First-principles data

According to r2SCAN+rVV10, CsTl₂InCl₆ (cesium thallium indium chloride) [R3̄, #148] has a Cl quadrupolar coupling constant CQ (absolute value) of 19.9 MHz and a highest Cl NQR frequency of 10.1 MHz. According to r²SCAN, Va_Fe⁰ in MnFe₂Ge₃ (manganese iron germanide) [Cmmm, #65] (iron-rich environment) has a defect formation energy without geometry optimisation of 1.13 eV and a ΔM_tot of 1.6 Bohr magnetons. According to G0W0 from r2SCAN, thortveitite-type Cd₂As₂O₇ (start: r²SCAN) has a G0W0-corrected r2SCAN minimum direct band gap of 4.95 eV and a lowest direct bandgap relative to the fundamental bandgap (one-shot GW from r2SCAN) of 0.48 eV. At the r2SCAN shifted to the HSE06 gap level, TlGa₂F₉ (thallium gallium fluoride) [P321, #150] shows a n∞ of 1.53, an optical permittivity ε_opt of 2.35, an index of refraction at 589 nm of 1.55, an optical birefringence (λ → ∞) of 0.024, a Δn(589 nm) of 0.025 and an Abbe's number of 51. At the r²SCAN level, the (110) surface of Sr21La6O26 [Immm] shows a surface energy γ of 0.51 J/m². According to r2SCAN+SOC, Ni7Pt5 [Pmmm] has a spin magnetization of 0.61 T. At the r²SCAN level, GdMg₂ intermetallic [Fd3̄m, #227] shows a reflectance at 450 nm of 48 %, a reflectance at 550 nm of 55 %, a reflectance at 633 nm of 61 % and a reflectance at 650 nm of 63 %. According to r²SCAN, Pb₃Mg₃TeO₁₄P₂ [P321, #150] has a valence-band separation Ev1 − Ev2 of 0.00 eV. At the PBEsol level, Mo2S3 [P21/m] (+2.25% biaxial strain in the (001) plane, other dimensions held) shows an energy relative to the unstrained structure of 12.11 meV per atom and an average of the two in-plane principal stresses (tension taken as positive) of 5.439 GPa. According to r²SCAN, SrNb₆O₁₆ (strontium niobium oxide) [Amm2, #38] has a valence-band separation Ev1 − Ev2 of 0.09 eV. At the r²SCAN level, ScPt₂Ge (scandium platinum germanide) [P6₃/mmc, #194] shows a lightness (L*) of 69, an a* of 8, a b* of 2 and a chroma C* of 9. According to r²SCAN, Lu2Ni2In [P4/mbm] has a maximum ρλ over the transport axes of 18.0 ×10⁻¹⁶ Ω m². According to r2SCAN+rVV10, BaAu2SiSe3S [P1] has a valence-band separation Ev1 − Ev2 of 1.08 eV. According to r²SCAN, the (001) facet of Ta₂WMo₈ intermetallic [C2/m, #12] (slab thickness = 6.8 Å) has a D(E) averaged from about 0.2 eV below to about 0.2 eV above EF of 0.976 states/eV per atom. At the r²SCAN level, YPd₃Ga₂ intermetallic [P6₃/mmc, #194] shows a reflectance dip wavelength of 410 nm and a dip reflectance of 35 %. According to PET-OMAD-S+D3(BJ) (machine-learned potential), HgN₂ (mercury nitride) [C2/m, #12] (1 GPa) (remark: doubtful: it relaxed to a cell whose proportions differ from the given one's by over 8%) has a mean atomic volume of 17.8 Å^3/atom. According to SevenNet-0 (machine-learned potential), VCo₅ intermetallic [C2/m, #12] has a bulk modulus B of 184 GPa. At the r2SCAN+rVV10 shifted to the HSE06 gap level, RuOF₂ [Pca2₁, #29] shows a computed energy difference ΔE (absorption onset minus band gap) of 0.14 eV, a photon energy at which the direct absorption coefficient reaches 10 μm⁻¹ of 2.34 eV, an α_direct at λ = 589 nm of 0.00 per μm and a maximum theoretical PV efficiency for a 0.5-micrometer-thick absorber (direct absorption only) of 15.0 %. According to PBEsol, Sr₂CaSe₃ (strontium calcium selenide) [P3̄m1, #164] has a lowest Γ-point phonon frequency excluding acoustic modes (imaginary reported as negative) of 80.22 cm^-1, a mean clamped-ion dielectric constant of 5.564, a directionally averaged long-wavelength refractive index of 2.359 and a ne − no of 0.003. At the r2SCAN, Reuss's bound at 300 K level, B₂₁O₂₄N₅ [P312, #149] shows a r2SCAN Reuss-averaged bulk modulus at room temperature of 16.3 GPa. At the r2SCAN+rVV10 with HSE06 band edges level, a Pnma PtSi(100)/C2/m CuNbO₃(110) stack (remark: this method failed a lab check: a barrier's change between two metals on one substrate) shows an n-SBH of 0.633 eV and a p-SBH of 1.61 eV. According to r2SCAN+rVV10, In₂Ba₂Sb₂P [P1̄, #2] has a lightness (L*) of 73, an a* of 1, a b* of -1 and a chroma C* of 1. At the r2SCAN+rVV10 level, Ni5SbTe2 [I4/mmm] (at 2 GPa) shows a mean atomic volume of 16.3 Å^3/atom. At the r²SCAN level, HfCo₄Au intermetallic [F4̄3m, #216] shows a Co–Co nearest-neighbor distance of 2.40 Å, a dNN(Co–Au) of 2.83 Å and a dNN(Hf–Co) of 2.83 Å. At the HSE06 level, S on O's site in α-quartz SiO2 [P3221] (remark: S_O(+2) may not be converged; the host may rearrange around S_O(+2); shallow levels aren't counted) shows a most positive stable charge state of 2 e. At the r2SCAN+rVV10 level, Bi₂Se₂S [R3m, #160] shows a 6s orbital population per Bi atom (occupied states) of 2.0, a mean energy of the filled bismuth 6s states measured from the valence band edge of -10.29 eV, a 6p orbital population per Bi atom (occupied states) of 2.3, a 4p orbital population per Se atom (occupied states) of 4.5, a mean energy of the filled selenium 4p states measured from the valence band edge of -2.29 eV and a 3p orbital population per S atom (occupied states) of 4.6. According to r2SCAN+rVV10, Y₂Se (yttrium selenide) [P3̄m1, #164] has a 4d orbital population per Y atom (occupied states) of 2.0, a barycentre of the filled part of the Y 4d band referenced to the Fermi energy of -2.18 eV, a 4p orbital population per Se atom (occupied states) of 4.6 and a barycentre of the filled part of the Se 4p band referenced to the Fermi energy of -4.87 eV. At the r2SCAN+rVV10 level, GaBa₂AsN [P2₁/m, #11] shows a 5p orbital population per Ba atom (occupied states) of 5.9, a barycentre of the filled part of the Ba 5p band referenced to the Fermi energy of -13.70 eV, a 4s orbital population per Ga atom (occupied states) of 1.1, a barycentre of the filled part of the Ga 4s band referenced to the Fermi energy of -7.58 eV, a 4p orbital population per Ga atom (occupied states) of 1.9 and a barycentre of the filled part of the Ga 4p band referenced to the Fermi energy of -3.39 eV. At the r²SCAN level, SrEuH2Br2 [P4mm] shows a computed direct gap Eg^dir of 1.00 eV. According to r²SCAN, Y₃Rh₃Si₂ (yttrium rhodium silicide) [Pnma, #62] has a maximum ρλ over the transport axes of 53.3 ×10⁻¹⁶ Ω m². According to r²SCAN, Ca₂OsO₆ (calcium osmium oxide) [P4₂/mnm, #136] has a formation energy of -2.06 eV/atom. According to r²SCAN, RbSnO₅As [Pna2₁, #33] has an effective electron mass in the c direction of 0.37 m_e, a me* along b of 0.40 m_e and an a-axis electron effective mass of 0.42 m_e.